Calculated properties

formula, space group, theory, remark, result
Ac2Rh5B4, Fmmm, r²SCAN, -, unit-cell volume (44 atoms) 653.4 Å³
Hf4ZrAg5, "P4/mmm, #123", optB88-vdW, -, unit cell volume 197.0 Å³; number of formula units Z 1
La3BC3, "Cmcm, #63", r²SCAN, -, conventional cell volume 517.2 Å³; number of formula units Z 4
Nb3Bi2, "R-3m, #166", r²SCAN, -, "conventional cell volume (hexagonal axes, Z = 6) 672.9 Å³"
HfRuPdSi2, "I-4m2, #119", revPBE, -, unit cell volume (Z = 2) 158.0 Å³
full-Heusler MnCo2Ge, -, MACE-MPA-0 (machine-learned potential), -, cell volume V 188.8 Å³; number of formula units Z 4
lithium trihydrogen selenite, "Pc, #7", BLYP, it relaxed far from the starting structure, volume of the unit cell 323.8 Å³; number of atoms in the cell 24
Pb3STe2, "P-3m1, #164", optB88-vdW, -, volume of the unit cell (6 atoms) 199.3 Å³; volume per atom 33.22 Å³
Al3P2As, "P-4m2, #115", r²SCAN, -, unit cell volume (Z = 2) 255.6 Å³
FrHPo, "Amm2, #38", GGA-PBEsol, -, unit-cell volume 444.6 Å³; number of formula units Z 4
Mo2Ru4AgAl, "R-3m, #166", r²SCAN, -, "conventional cell volume (hexagonal axes, Z = 3) 346.8 Å³"
HgP2, "R3m, #160", optPBE-vdW, -, cell volume V (hexagonal axes) 223.8 Å³; number of atoms in the cell 9; volume per atom 24.87 Å³
Ca3SnSe4, "Pm-3m, #221", PET-MAD-S 1.6 (machine-learned potential), -, unit cell volume (Z = 1) 212.0 Å³
cesium tungstate, "I-42d, #122", r²SCAN, -, conventional cell volume (28 atoms) 635.3 Å³
Zn4SSe3, "P-4m2, #115", SG4, -, unit cell volume (8 atoms) 172.5 Å³
Ca3Zr2O7, "Cmcm, #63", PBE0, -, cell volume V (Z = 4) 652.8 Å³; volume per atom 13.60 Å³
TiMn2O6, "P-31m, #162", r²SCAN, not the ground state, volume of the unit cell (9 atoms) 85.15 Å³
Ba4CuZn, "P4/mmm, #123", PET-OMat-S (machine-learned potential), -, volume of the conventional unit cell (6 atoms) 251.6 Å³; volume per atom 41.94 Å³
Bi2InS4Cl, "C2/m, #12", r2SCAN+rVV10, -, cell volume V (Z = 2) 371.4 Å³
YI2, "R3m, #160", r2SCAN+rVV10, -, cell volume (hexagonal axes) 322.8 Å³; number of formula units Z 3; volume per atom 35.87 Å³
Sc6AlGaSi4, "C2/m, #12", GGA-PBEsol, -, cell volume (24 atoms) 437.2 Å³
AlLa2Y, "I-4m2, #119", r2SCAN+SOC, -, unit cell volume (Z = 2) 238.0 Å³
C8H10FNO, "P-1, #2", r2SCAN+D3(BJ), -, unit cell volume (42 atoms) 351.6 Å³
Fe2NiGe2, "Pmma, #51", r²SCAN, -, unit cell volume (Z = 2) 131.7 Å³; volume per atom 13.17 Å³